DyMnCu4P3 [Pnma]
functional: DFT (r2SCAN)
Dy 5d partial density of states at the Fermi level per eV per Dy atom: 0.089
Mn 3d partial density of states at the Fermi level per eV per Mn atom: 0.062
Cu 3d partial density of states at the Fermi level per eV per Cu atom: 0.019
P 3p partial density of states at the Fermi level per eV per P atom: 0.051

LaYS3 [Pnma]
functional: r2SCAN+rVV10
ΔHf: -2.48 eV per atom

HfTa3Cr8 [P3m1]
functional: DFT (r2SCAN)
reflectivity (450 nm): 65 %
reflectivity (550 nm): 62 %
reflectivity (633 nm): 61 %
reflectivity (650 nm): 61 %

Sc4As2SbSe [P2/m], under biaxial strain of +3.6% in the (001) plane, other dimensions fixed
functional: DFT-PBEsol
calculated bandgap: 0.00 eV

PuOCl4 [I4/m]
functional: r2SCAN+rVV10
energy above the ground-state hull: 191 meV/atom
cohesive energy: 3.65 eV per atom
density: 4.36 g/cc

Mn(SCN)2 [C2/m]
functional: r2SCAN+rVV10
S NQCC (absolute value): 34.2 MHz
highest nuclear quadrupole resonance frequency of sulfur: 17.1 MHz

a-(Ta2O5)0.53(Nb2O5)0.47
functional: r2SCAN+rVV10
remark: a learned potential made the glass; the cells have voids
electronic dielectric constant εel: 4.12
static dielectric constant: 19.7

(100) CaY2O4 surface [Fd-3m], outermost layer a half-occupied layer of Ca, subsurface 2 O, from the bulk band edges
functional: hybrid DFT (HSE06)
valence band maximum below the vacuum level: 5.98 eV

CaMnO2 [P4/mmm]
functional: r2SCAN+U shifted to the HSE06 gap
absorption threshold for vertical transitions at α = 1 μm⁻¹: 4.29 eV
calculated optical absorption onset relative to Eg: 0.57 eV
absorption threshold for vertical transitions at α = 10 μm⁻¹: 5.00 eV
absorption coefficient at 589 nm from direct transitions: 0.00 per μm
theoretical maximum power conversion efficiency of a 0.5 μm thick solar cell from direct absorption: 0.0 %

NbMo2Te4Se2 [R3m]
functional: r2SCAN+rVV10
density of states at the Fermi energy: 0.26 per eV per atom

LaZn3As3 [P63/m]
functional: r2SCAN+rVV10
conduction-band effective mass: 0.59 mₑ

CuGa3P2Se2 [P-4m2], hole-type charge carriers
functional: r2SCAN with spin–orbit coupling
remark: The undoped crystal's own electrons and holes change the coefficient by 10 μV/K or more up to 10¹⁹ per cm³ at 900 K, and the second set's often at heavier doping and lower temperature too. Those values hang on the gap, and on giving electrons and holes the same relaxation time. r2SCAN usually makes a gap too narrow. HSE06 gives these bands a gap of 1.53 eV
highest power factor normalised by the relaxation time at room temperature with a Seebeck coefficient of magnitude no less than 100 microvolts per K: 15 ×10¹⁰ W/(m K² s)

La3AgSiSe7 [P63]
functional: DFT (r2SCAN)
hole effective mass in the ab plane: 1.3 mₑ
effective mass of holes in the c direction: 3.8 mₑ

Cu2Ga3AsSe2S2 [I-4m2], bands: hse06, direction: fastest, kelvin: 300, field: 100, length: 50
functional: ensemble Monte Carlo (on r2SCAN's valleys corrected by HSE06)
peak drift velocity vp of electrons: 1.76 10⁷ cm/s
electric field to reach 90% of the maximum electron drift velocity: 10 kV/cm
field strength at which the electron drift velocity vd peaks: 14 kV/cm
drop in electron drift velocity from its peak to its value at twice the peak field: 26 %
v_drift (electrons, F = 100 kV/cm): 0.85 10⁷ cm/s
average energy per electron in an electric field of 100 kV/cm: 0.658 eV

Sr3Ag3Zn8 [Immm]
functional: DFT (r2SCAN)
Sr 4d partial density of states at the Fermi level per eV per Sr atom: 0.79
Ag 4d partial density of states at the Fermi level per eV per Ag atom: 0.032
Zn 3d partial density of states at the Fermi level per eV per Zn atom: 0.006

LiTi3S6 [P-3m1]
functional: r2SCAN+rVV10
magnetic moment: 0.00 μB per atom

MnHfF6 [R-3]
functional: r2SCAN+U
phonon contribution to the Helmholtz free energy (T = 50 K): 47 meV/atom
phonon contribution to the Helmholtz free energy (T = 100 K): 43 meV/atom
phonon contribution to the Helmholtz free energy (T = 200 K): 27 meV/atom
phonon contribution to the Helmholtz free energy (T = 298 K): 2 meV/atom
phonon contribution to the Helmholtz free energy (T = 600 K): -114 meV/atom
phonon contribution to the Helmholtz free energy (T = 1000 K): -325 meV/atom

wurtzite-derived Mg2SbN3 [Cmc21], N on Sb's site
functional: r2SCAN with HSE06 band edges
full width at half maximum of the emission band at room temperature for electron capture at charge +1: 0.58 eV

BaIr8P4 [I4/m]
functional: DFT (r2SCAN)
modulus of rigidity (G): 86.6 GPa
elastic modulus (E): 230 GPa
Poisson's ratio σ: 0.33
density: 14 g/cc
bulk modulus (K): 222 GPa
universal anisotropy index A^U: 0.56

Ag6Zn3Al2 [R-3m]
functional: DFT (r2SCAN)
optical absorption per unit volume of a small spherical particle in water between 400 and 700 nm: 12 μm²/μm³
optical absorption per unit volume of a small spherical particle in water between 700 and 1350 nm: 2.0 μm²/μm³

stannite Cu2CdSiTe4 [I-42m]
functional: DFT (r2SCAN)
ΔHf: -0.23 eV per atom

RbTlO [C2/m]
functional: r2SCAN+rVV10
Tl–O nearest-neighbor distance: 2.33 angstrom
Rb–O nearest-neighbor distance: 2.79 angstrom

CsFe2PdBr8 [P1]
functional: r2SCAN+U+rVV10
calculated lowest direct bandgap: 0.83 eV

KNaCuBr3 [P21/m]
functional: r2SCAN+rVV10
conduction-band density-of-states effective mass: 0.46 mₑ
effective density of states in the conduction band at room temperature: 7.9e+18 cm^-3
energy offset of the second conduction band from the first: 1.65 eV
effective mass of a hole (m*h): 5.3 mₑ
hole density-of-states effective mass: 9.2 mₑ
valence band effective density of states Nv at room temperature: 6.9e+20 cm^-3

SrAl2O4 [C2]
functional: DFT (r2SCAN)
spontaneous polarization Ps: 4.8 μC cm⁻²
barrier height for polarisation switching, upper bound: 28.0 meV/atom
upper bound to the double-well depth of the polar distortion: 28.0 meV/atom
ideal polarisation reversal field (upper limit): 135 MV/cm
energy difference ΔE (non-polar reference minus polar structure): 28.0 meV/atom

MgCdZnAs2 [P3m1]
functional: DFT (r2SCAN)
shallow-donor binding energy in the hydrogenic effective-mass approximation: 1.9 meV
effective Bohr radius of a hydrogenic donor: 95.6 angstrom
static dielectric constant for point-charge screening: 40.0

CaMoNiP2 [I-4m2]
functional: DFT (r2SCAN)
avg. Im ε_inter for λ from 800 to 2500 nm: 18

ZnGaAsS [Pmn21]
functional: DFT (r2SCAN)
density: 4.74 g/cc
decomposition energy (negative if stable): 38 meV/atom
cohesive energy: 3.20 eV per atom

BaAgSe2 [P4/mmm]
functional: r2SCAN+rVV10
ε2 at 0.5 eV excluding the intraband (Drude) term: 1.3
ε2 at 0.75 eV excluding the intraband (Drude) term: 2.9
ε2 at 1 eV excluding the intraband (Drude) term: 4.9
ε2 at 1.25 eV excluding the intraband (Drude) term: 5.1
ε2 at 1.5 eV excluding the intraband (Drude) term: 5.3
ε2 at 2 eV excluding the intraband (Drude) term: 1.9

InGaAs2 (001) [zincblende (100)]/MgGeP2 (001)
functional: r2SCAN+rVV10 with HSE06 band edges
remark: not checked against measurements
VBM of InGaAs2 relative to MgGeP2: 0.78 eV
CBM of InGaAs2 relative to MgGeP2: -0.74 eV

Hf2PtAl3 [R-3m]
functional: DFT (r2SCAN)
remark: metallic, and in good metals electrons carry most of the heat
Pugh ratio (K/G): 1.53
longitudinal wave velocity: 5.27 km/s
transverse sound velocity: 3.11 km/s
average sound velocity: 3.45 km/s
Debye temperature (ΘD): 401 K
minimum lattice contribution to the thermal conductivity: 0.97 W/(m K)

Rb4AgZn3F12 [Im-3m]
functional: DFT (r2SCAN)
ħω_p (intraband, unscreened): 1.08 eV
lowest volume plasmon energy Ep: 0.72 eV
above-plasmon transparency window width: 0.53 eV
solar absorptance at zero transmittance: 92 %
daylight transmittance of a 10 nm film: 94 %
avg. Im ε_inter for λ from 800 to 2500 nm: 0.39